Calculated properties

* cubic AlRuTi2 (space group Fm-3m, no. 225): GGA-PBE (remark: doubtful: it includes the strain energy of another functional's geometry) enthalpy of formation -0.42 eV per atom
* orthorhombic V2AuS4 (space group Imm2, no. 44): r²SCAN enthalpy of formation -0.90 eV per atom
* orthorhombic FeNaCl4 (space group P212121, no. 19): r2SCAN+U+rVV10 enthalpy of formation -1.39 eV per atom
* RbNaAu2 (space group I4/mcm): r2SCAN+rVV10 enthalpy of formation -0.12 eV per atom
* tetragonal ZnLiCsCl4 (space group I-4, no. 82): GGA-PBE enthalpy of formation -1.67 eV per atom
* BaSrNb2O6 (space group Fm-3m): GGA-PBEsol enthalpy of formation -2.94 eV per atom
* cubic Nb2WTa (space group Fm-3m, no. 225): DFT-LDA (remark: doubtful: it includes the strain energy of another functional's geometry) enthalpy of formation -0.02 eV per atom
* cubic CoVSi (space group F-43m, no. 216): DFT-LDA enthalpy of formation -0.65 eV per atom
* LuPdAl (space group P-62m): r²SCAN enthalpy of formation -0.90 eV per atom
* tetragonal TcVI6 (space group P42/m, no. 84): r2SCAN+rVV10 enthalpy of formation -0.47 eV per atom
* tetragonal Al2PtRh (space group P4/mmm, no. 123): GGA-PBEsol enthalpy of formation -1.01 eV per atom
* orthorhombic FeLu3N4 (space group Pmmm, no. 47): r²SCAN enthalpy of formation -1.55 eV per atom
* orthorhombic TaCu2TlS4 (space group Ama2, no. 40): r²SCAN enthalpy of formation -0.76 eV per atom
* matlockite-type CaIF: HSE06+D3 enthalpy of formation -3.01 eV per atom
* rhombohedral GaZnK2H2 (space group R3m, no. 160): r²SCAN enthalpy of formation -0.16 eV per atom
* Ca3Ga2Ge2 (space group Immm): r²SCAN enthalpy of formation -0.71 eV per atom
* TiTaMo2 (space group Fm-3m): r2SCAN+SOC enthalpy of formation -0.11 eV per atom
* monoclinic MnFeO4H2 (space group P21, no. 4): r²SCAN enthalpy of formation -1.56 eV per atom
* monoclinic Au7LiO4 (space group C2/m, no. 12): AM05 (remark: doubtful: it includes the strain energy of another functional's geometry) enthalpy of formation -0.08 eV per atom
* hexagonal ScRbI3 (space group P63/mmc, no. 194): r2SCAN+rVV10 enthalpy of formation -1.46 eV per atom
* rhombohedral PtTc2 (space group R-3m, no. 166): GGA-PBE enthalpy of formation -0.15 eV per atom
* Rh3HgPb2 (space group P6/mmm): r²SCAN enthalpy of formation -0.07 eV per atom
* cubic Ba2KIO6 (space group Fm-3m, no. 225): r²SCAN enthalpy of formation -1.92 eV per atom
* trigonal Al2Ti4CN (space group P-3m1, no. 164): r²SCAN enthalpy of formation -1.06 eV per atom
* SiSn (space group P-6m2): PET-OMat-S (machine-learned potential) enthalpy of formation 0.13 eV per atom
* trigonal ErGeNbO6 (space group P312, no. 149): r²SCAN enthalpy of formation -2.84 eV per atom
* tetragonal Cd2SiS4 (space group I-42m, no. 121): r2SCAN+rVV10 enthalpy of formation -0.79 eV per atom
* tetragonal Cd2Au4Ca (space group I4/mmm, no. 139): r2SCAN+rVV10 enthalpy of formation -0.47 eV per atom
* tetragonal MoBrF2 (space group I41/amd, no. 141): r2SCAN+U enthalpy of formation -2.13 eV per atom
* hexagonal Co6LiSi4P2 (space group P6/mmm, no. 191): GGA-PBE enthalpy of formation -0.51 eV per atom
* tetragonal Na4AsI (space group I41/amd, no. 141): r2SCAN+rVV10 enthalpy of formation -0.82 eV per atom
* 2H-CuAlO2 (space group P63/mmc): r²SCAN enthalpy of formation -2.29 eV per atom